| compound | space group | theory | result |
|---|---|---|---|
| gallium aluminum oxide Ga3AlO6 | Cm | PBE+D3(BJ) | cell volume 211.7 Å³; number of atoms in the cell 20 |
| Ga3AlAs3Bi | Pm | PET-OMat-S (machine-learned potential) | cell volume (Z = 1) 208.6 Å³ |